Calculations on Mo4C2SiGe (P-6m2) with DFT-r2SCAN yield a conventional cell volume of 104.4 Å³, a number of formula units Z of 1 and a volume per atom of 13.04 Å³. With MACE-MPA-0 (machine-learned potential), we obtain for trigonal InGaP2 (P3m1, no. 156) a conventional cell volume of 190.9 Å³ and a number of formula units Z of 2. Calculations on AlB2-type NbB2 (P6/mmm, no. 191) with MS2 yield a conventional cell volume of 27.43 Å³, a number of atoms in the cell of 3 and a volume per atom of 9.142 Å³. With PET-OMat-S (machine-learned potential), we obtain for rock salt SnC a conventional cell volume (8 atoms) of 109.8 Å³. With DFT-r2SCAN, we obtain for CaAu2Zn3 (C2/m) a conventional cell volume of 468.2 Å³, a number of atoms in the cell of 24 and a volume per atom of 19.51 Å³. With r²SCAN+U, we obtain for monoclinic ordered In0.5Ga0.5VO3 (Cm, no. 8) a conventional cell volume of 912.0 Å³, a number of atoms in the cell of 80 and a volume per atom of 11.40 Å³. With r²SCAN+D3(BJ), we obtain for trigonal ordered InAs0.5P0.5 (P3m1, no. 156) a conventional cell volume of 106.8 Å³ and a number of atoms in the cell of 4. With r²SCAN+rVV10, we obtain for rhombohedral SrNiAl2 (R3m, no. 160) a conventional cell volume (hexagonal axes) of 263.5 Å³, a number of formula units Z of 3 and a volume per atom of 21.96 Å³.